Calculated properties

Calculations on LaAu4In2 (I4/mmm) with r²SCAN yield a hull distance of 18 meV atom⁻¹, a cohesive energy of 3.77 eV/atom, a density of states at the Fermi level of 0.29 per eV per atom, an unenhanced Sommerfeld coefficient γ of 4.83 mJ/(mol K²), a crystallographic density D_x of 12.96 g/cm^3 and a formation enthalpy with spin-orbit coupling of -0.580 eV/atom.